Computed values

## TiWNi<sub>14</sub> (P4/mmm, #123)
r2SCAN with spin–orbit coupling results
W orbital moment for magnetization along the c axis: 0.004 μ_B
orbital moment of W for a-axis magnetisation: -0.002 μ_B

## Fe<sub>2</sub>RuZnN (P4/mmm, #123)
r2SCAN with spin–orbit coupling results
N orbital moment for magnetization along the c axis: -0.002 μ_B
orbital moment of N for a-axis magnetisation: 0.000 μ_B

## MnCoAl2 (P4/mmm)
r2SCAN with spin–orbit coupling results
Co orbital moment for magnetization along the c axis: 0.006 μ_B
orbital moment of Co for a-axis magnetisation: 0.003 μ_B

## Hf<sub>2</sub>Fe<sub>3</sub>Sn (P6<sub>3</sub>/mmc, #194)
r2SCAN with spin–orbit coupling results
Fe orbital moment for magnetization along the c axis: 0.058 μ_B
orbital moment of Fe for a-axis magnetisation: 0.071 μ_B

## Hf<sub>6</sub>MnSb<sub>2</sub> (P-62m, #189)
r2SCAN with spin–orbit coupling results
μ<sub>orb</sub> of Mn (spins ∥ [210]): -0.049 μ_B

## Y<sub>2</sub>MgCo<sub>2</sub> (C2/c, #15)
r2SCAN with spin–orbit coupling results
Y orbital moment for magnetization along the b axis: -0.001 μ_B
Co orbital moment for magnetization along the b axis: 0.063 μ_B

## chalconatronite (Na<sub>2</sub>Cu(CO<sub>3</sub>)<sub>2</sub>·3H<sub>2</sub>O)
r2SCAN with spin–orbit coupling results
orbital moment μ<sub>L</sub> of Cu for spins parallel to [1 0 −0.54]: 0.027 μ_B
Cu orbital moment for magnetization along the b axis: 0.049 μ_B

## TaCo<sub>4</sub>Pd (F-43m, #216)
r2SCAN with spin–orbit coupling results
orbital moment of Ta for a-axis magnetisation: -0.024 μ_B
orbital moment of Co for a-axis magnetisation: 0.088 μ_B
orbital moment of Pd for a-axis magnetisation: -0.005 μ_B

## YCo3C (Pm-3m)
r2SCAN with spin–orbit coupling results
orbital moment of Y for a-axis magnetisation: -0.006 μ_B
orbital moment of Co for a-axis magnetisation: 0.035 μ_B

## Nb<sub>5</sub>Mn<sub>4</sub>Fe (P4/mmm, #123)
r2SCAN with spin–orbit coupling results
Fe orbital moment for magnetization along the c axis: 0.031 μ_B

## ScNi<sub>2</sub>Ir (P4/mmm, #123)
r2SCAN with spin–orbit coupling results
Ni orbital moment for magnetization along the c axis: 0.034 μ_B

## CrVO<sub>3</sub> (R-3, #148)
r2SCAN with spin–orbit coupling results
Cr orbital moment for magnetization along the c axis: -0.024 μ_B
V orbital moment for magnetization along the c axis: -0.024 μ_B
orbital moment of Cr for a-axis magnetisation: -0.023 μ_B
orbital moment of V for a-axis magnetisation: -0.032 μ_B

## VMnRuIr (F-43m, #216)
r2SCAN with spin–orbit coupling results
μ<sub>orb</sub> of V (spins ∥ [1 −1 1]): 0.008 μ_B

## KCaMoCl<sub>6</sub> (P-31c, #163)
r2SCAN with spin–orbit coupling results
Mo orbital moment for magnetization along the c axis: -0.056 μ_B
μ<sub>orb</sub> of Mo (spins ∥ [1 −1 0]): -0.057 μ_B

## KCuCl2F (I4/mcm)
r2SCAN with spin–orbit coupling results
Cu orbital moment for magnetization along the c axis: 0.022 μ_B
orbital moment of Cu for a-axis magnetisation: 0.056 μ_B

## VOs (Pm-3m, #221)
r2SCAN with spin–orbit coupling results
orbital moment of V for a-axis magnetisation: 0.019 μ_B
orbital moment of Os for a-axis magnetisation: 0.029 μ_B

## TaMnB3 (Cmcm)
r2SCAN with spin–orbit coupling results
orbital moment of Ta for a-axis magnetisation: -0.003 μ_B
orbital moment of Mn for a-axis magnetisation: 0.037 μ_B

## MgCoZn2 (I4/mmm)
r2SCAN with spin–orbit coupling results
Co orbital moment for magnetization along the c axis: 0.063 μ_B
Co orbital moment for magnetization along the b axis: 0.064 μ_B

## HfNbMn2 (P4/mmm)
r2SCAN with spin–orbit coupling results
orbital moment of Mn for a-axis magnetisation: -0.007 μ_B

## ZnMn<sub>4</sub>Se<sub>8</sub> (F-43m, #216)
r2SCAN with spin–orbit coupling results
orbital moment of Mn for a-axis magnetisation: 0.020 μ_B

## YFeNiGe<sub>2</sub> (I-4m2, #119)
r2SCAN with spin–orbit coupling results
Ni orbital moment for magnetization along the c axis: 0.001 μ_B
μ<sub>orb</sub> of Ni (spins ∥ [1 −1 0]): 0.006 μ_B

## MoFe<sub>4</sub>Ni (F-43m, #216)
r2SCAN with spin–orbit coupling results
orbital moment of Mo for a-axis magnetisation: -0.015 μ_B
orbital moment of Fe for a-axis magnetisation: 0.039 μ_B
orbital moment of Ni for a-axis magnetisation: 0.039 μ_B

## V<sub>5</sub>Mn<sub>4</sub>Rh (P4/mmm, #123)
r2SCAN with spin–orbit coupling results
orbital moment of Rh for a-axis magnetisation: 0.027 μ_B

## Sc<sub>12</sub>Co<sub>6</sub>Ru (Im-3, #204)
r2SCAN with spin–orbit coupling results
orbital moment of Sc for a-axis magnetisation: -0.003 μ_B
orbital moment of Co for a-axis magnetisation: 0.036 μ_B
orbital moment of Ru for a-axis magnetisation: 0.011 μ_B